Cu4GdSc (Pmma) by PBE => volume of the conventional unit cell 207.6 Å³, number of atoms in the cell 12
Bi2Ge2S5 (R-3m) by r2SCAN+rVV10 => unit cell volume (hexagonal axes) 680.1 Å³, number of formula units Z 3, volume per atom 25.19 Å³
WC-type molybdenum monocarbide by LDA => cell volume 20.00 Å³, number of atoms in the cell 2, volume per atom 10.00 Å³
Rh2Si2Zn (P4/mbm) by SevenNet-0 (machine-learned potential) => unit-cell volume (10 atoms) 141.4 Å³
PbZn (Pm-3m) by WC => volume of the conventional unit cell 46.03 Å³, number of atoms in the cell 2
Y2B2O4SeS (Cm) by r²SCAN => unit cell volume 378.6 Å³, number of atoms in the cell 20
potassium lutetium pyrophosphate (P2_1/c) by r²SCAN => unit cell volume (Z = 4) 668.8 Å³
COTi2 (R-3m) by MACE-MPA-0 (machine-learned potential) => volume of the conventional unit cell (hexagonal axes) 121.4 Å³, number of atoms in the cell 12